compound	space group	theory	result
La2MnIr4P3	P-4m2	r²SCAN	zz component of the La electric-field-gradient tensor in its principal axis system 2.41 ×10²¹ V/m²; EFG asymmetry (La) 0.79; La quadrupolar coupling magnitude 12.0 MHz; position of the highest-frequency peak in the lanthanum NQR spectrum 2.40 MHz; zz component of the Mn electric-field-gradient tensor in its principal axis system 1.52 ×10²¹ V/m²; EFG asymmetry (Mn) 0.00
FrV(PO4)2	C2/m	r2SCAN+U	zz component of the Fr electric-field-gradient tensor in its principal axis system 7.09 ×10²¹ V/m²; EFG asymmetry (Fr) 0.75; zz component of the V electric-field-gradient tensor in its principal axis system 2.32 ×10²¹ V/m²; EFG asymmetry (V) 0.87; V quadrupolar coupling magnitude 2.92 MHz; position of the highest-frequency peak in the vanadium NQR spectrum 0.575 MHz
LaScZn17	R3m	r²SCAN	zz component of the La electric-field-gradient tensor in its principal axis system -0.66 ×10²¹ V/m²; EFG asymmetry (La) 0.00; La quadrupolar coupling magnitude 3.30 MHz; position of the highest-frequency peak in the lanthanum NQR spectrum 0.707 MHz; zz component of the Sc electric-field-gradient tensor in its principal axis system -0.53 ×10²¹ V/m²; EFG asymmetry (Sc) 0.00
CoSc6Te5	C2/m	r2SCAN+rVV10	zz component of the Co electric-field-gradient tensor in its principal axis system 8.62 ×10²¹ V/m²; EFG asymmetry (Co) 0.33; Co quadrupolar coupling magnitude 87.5 MHz; position of the highest-frequency peak in the cobalt NQR spectrum 18.5 MHz
SrAuScS3	P21/m	r²SCAN	zz component of the Sr electric-field-gradient tensor in its principal axis system -3.62 ×10²¹ V/m²; EFG asymmetry (Sr) 0.34; Sr quadrupolar coupling magnitude 26.7 MHz; position of the highest-frequency peak in the strontium NQR spectrum 4.41 MHz; zz component of the Sc electric-field-gradient tensor in its principal axis system -1.26 ×10²¹ V/m²; EFG asymmetry (Sc) 0.91
Ti4InC	Cmcm	r²SCAN	zz component of the In electric-field-gradient tensor in its principal axis system -2.96 ×10²¹ V/m²; EFG asymmetry (In) 0.10; In quadrupolar coupling magnitude 55.3 MHz; position of the highest-frequency peak in the indium NQR spectrum 9.21 MHz; zz component of the C electric-field-gradient tensor in its principal axis system 0.65 ×10²¹ V/m²; EFG asymmetry (C) 0.06
CsFe2F6	C2/m	r2SCAN+U	zz component of the Cs electric-field-gradient tensor in its principal axis system 0.68 ×10²¹ V/m²; EFG asymmetry (Cs) 0.96; Cs quadrupolar coupling magnitude 0.057 MHz; position of the highest-frequency peak in the cesium NQR spectrum 0.011 MHz
PbMgF6	R-3	r²SCAN	zz component of the Pb electric-field-gradient tensor in its principal axis system -2.21 ×10²¹ V/m²; EFG asymmetry (Pb) 0.00; zz component of the Mg electric-field-gradient tensor in its principal axis system -0.196 ×10²¹ V/m²; EFG asymmetry (Mg) 0.00; Mg quadrupolar coupling magnitude 0.944 MHz; position of the highest-frequency peak in the magnesium NQR spectrum 0.283 MHz
AuGaCl5	C2/c	r2SCAN+rVV10	zz component of the Ga electric-field-gradient tensor in its principal axis system 8.24 ×10²¹ V/m²; EFG asymmetry (Ga) 0.96; Ga quadrupolar coupling magnitude 34.1 MHz; position of the highest-frequency peak in the gallium NQR spectrum 19.5 MHz
Cs3PaTe8	I-42m	r2SCAN+rVV10	zz component of the Pa electric-field-gradient tensor in its principal axis system -14.2 ×10²¹ V/m²; EFG asymmetry (Pa) 0.00
Ac2(CN2)S2	C2/m	r²SCAN	zz component of the Ac electric-field-gradient tensor in its principal axis system -6.17 ×10²¹ V/m²; EFG asymmetry (Ac) 0.42; zz component of the C electric-field-gradient tensor in its principal axis system -4.24 ×10²¹ V/m²; EFG asymmetry (C) 0.01; zz component of the N electric-field-gradient tensor in its principal axis system 1.21 ×10²¹ V/m²; EFG asymmetry (N) 0.08
Y3Ag2Sn	Cmmm	r²SCAN	zz component of the Ag electric-field-gradient tensor in its principal axis system -1.94 ×10²¹ V/m²; EFG asymmetry (Ag) 0.66; zz component of the Sn electric-field-gradient tensor in its principal axis system -3.91 ×10²¹ V/m²; EFG asymmetry (Sn) 0.30
Rb2RuTa3O12	R-3m	r²SCAN	zz component of the Rb electric-field-gradient tensor in its principal axis system 0.24 ×10²¹ V/m²; EFG asymmetry (Rb) 0.00; Rb quadrupolar coupling magnitude 0.759 MHz; position of the highest-frequency peak in the rubidium NQR spectrum 0.380 MHz; zz component of the Ru electric-field-gradient tensor in its principal axis system -17.0 ×10²¹ V/m²; EFG asymmetry (Ru) 0.00
Ba3Mg2Zn3	Cmcm	r²SCAN	zz component of the Mg electric-field-gradient tensor in its principal axis system -0.62 ×10²¹ V/m²; EFG asymmetry (Mg) 0.08; Mg quadrupolar coupling magnitude 3.00 MHz; position of the highest-frequency peak in the magnesium NQR spectrum 0.899 MHz
Li4CaBi2	R-3m	r²SCAN	zz component of the Ca electric-field-gradient tensor in its principal axis system -0.48 ×10²¹ V/m²; EFG asymmetry (Ca) 0.00; Ca quadrupolar coupling magnitude 0.470 MHz; position of the highest-frequency peak in the calcium NQR spectrum 0.101 MHz; zz component of the Bi electric-field-gradient tensor in its principal axis system 7.22 ×10²¹ V/m²; EFG asymmetry (Bi) 0.00
Cu3WSe4	P-43m	r²SCAN	zz component of the Cu electric-field-gradient tensor in its principal axis system -2.09 ×10²¹ V/m²; EFG asymmetry (Cu) 0.00; Cu quadrupolar coupling magnitude 11.1 MHz; position of the highest-frequency peak in the copper NQR spectrum 5.57 MHz; zz component of the W electric-field-gradient tensor in its principal axis system 0.00 ×10²¹ V/m²; zz component of the Se electric-field-gradient tensor in its principal axis system -0.55 ×10²¹ V/m²
BaAg2Ga	R-3m	r²SCAN	zz component of the Ba electric-field-gradient tensor in its principal axis system -11.1 ×10²¹ V/m²; EFG asymmetry (Ba) 0.00; Ba quadrupolar coupling magnitude 63.2 MHz; position of the highest-frequency peak in the barium NQR spectrum 31.6 MHz; zz component of the Ag electric-field-gradient tensor in its principal axis system 12.3 ×10²¹ V/m²; EFG asymmetry (Ag) 0.00
HfOsAs	P-62m	r²SCAN	zz component of the Hf electric-field-gradient tensor in its principal axis system -11.5 ×10²¹ V/m²; Hf quadrupolar coupling magnitude 935 MHz; position of the highest-frequency peak in the hafnium NQR spectrum 198 MHz
Ba8Rh3Ag	R-3m	r2SCAN+rVV10	zz component of the Rh electric-field-gradient tensor in its principal axis system -3.83 ×10²¹ V/m²; EFG asymmetry (Rh) 0.59; zz component of the Ag electric-field-gradient tensor in its principal axis system -5.38 ×10²¹ V/m²; EFG asymmetry (Ag) 0.00
Mg3RhAl3Si2	P-62m	r²SCAN	zz component of the Al electric-field-gradient tensor in its principal axis system 1.03 ×10²¹ V/m²; EFG asymmetry (Al) 0.23; Al quadrupolar coupling magnitude 3.66 MHz; position of the highest-frequency peak in the aluminum NQR spectrum 1.09 MHz
Na2AgScF6	R3	r²SCAN	zz component of the Ag electric-field-gradient tensor in its principal axis system 3.70 ×10²¹ V/m²; EFG asymmetry (Ag) 0.00; zz component of the Sc electric-field-gradient tensor in its principal axis system 0.63 ×10²¹ V/m²; EFG asymmetry (Sc) 0.00; Sc quadrupolar coupling magnitude 3.33 MHz; position of the highest-frequency peak in the scandium NQR spectrum 0.713 MHz
Sr2Ru2Ge2C	C2/m	r²SCAN	zz component of the C electric-field-gradient tensor in its principal axis system -3.52 ×10²¹ V/m²; EFG asymmetry (C) 0.31
Ti2MnIr2AgGa2	P-4m2	r²SCAN	zz component of the Ti electric-field-gradient tensor in its principal axis system -0.23 ×10²¹ V/m²; Ti quadrupolar coupling magnitude 1.38 MHz; position of the highest-frequency peak in the titanium NQR spectrum 0.295 MHz; zz component of the Ag electric-field-gradient tensor in its principal axis system -2.03 ×10²¹ V/m²
silver tellurate (Ag2TeO4)	Pbam	r²SCAN	zz component of the Ag electric-field-gradient tensor in its principal axis system -4.40 ×10²¹ V/m²; EFG asymmetry (Ag) 0.05; zz component of the Te electric-field-gradient tensor in its principal axis system -26.5 ×10²¹ V/m²; EFG asymmetry (Te) 0.44